DFT results

Compound & Symmetry & Method & Result \\
\hline
L21 GaHfPd2 & - & PBE & conventional cell volume (Z = 4) 266.1 Å³ \\
Al3B2N5 & Imm2 & PET-OMat-S (machine-learned potential) & unit cell volume 173.2 Å³; number of formula units Z 2; volume per atom 8.660 Å³ \\
LaGaSc2O6 & R3 & PET-OMAD-S+D3(BJ) (machine-learned potential) & volume of the conventional unit cell (hexagonal axes, 30 atoms) 355.6 Å³ \\
indium scandium aluminum oxide InScAl2O6 & Cm & PBEsol & unit cell volume 199.6 Å³; number of atoms in the cell 20 \\